First-principles data

Cu5 La1 in Cmcm, H(i) center by r2SCAN => binding energy of one added H atom 0.47 eV, volume that one added H atom takes up 2.3 Å³, change of the cell's net moment with one H atom added 0.00 μB
hP12-WB2 in P6_3/mmc, H(i) center by r2SCAN => binding energy of one added H atom -1.49 eV, volume that one added H atom takes up 1.9 Å³, change of the cell's net moment with one H atom added 0.00 μB
Cu2 Lu1 in I4/mmm, H(i) center by r2SCAN => binding energy of one added H atom 0.44 eV, volume that one added H atom takes up 1.8 Å³, change of the cell's net moment with one H atom added 0.00 μB
Al20 Ba1 Ti2 in Fd-3m, H(i) center by r2SCAN => binding energy of one added H atom -0.21 eV, volume that one added H atom takes up 3.6 Å³, change of the cell's net moment with one H atom added 0.00 μB
Ni1 Sc1 Zr1 in Fmmm, H(i) center by r2SCAN => binding energy of one added H atom 0.87 eV, volume that one added H atom takes up 5.2 Å³, change of the cell's net moment with one H atom added 0.00 μB
Si4 Ta1 W1 in Cmmm, H(i) center by r2SCAN => binding energy of one added H atom -0.86 eV, volume that one added H atom takes up 2.5 Å³, change of the cell's net moment with one H atom added 0.00 μB